C<sub>8</sub>H<sub>7</sub>SbO<sub>2</sub> in P2<sub>1</sub> was studied in r2SCAN+D3(BJ), where its unit-cell volume (Z = 2) equals 422.7 Å³.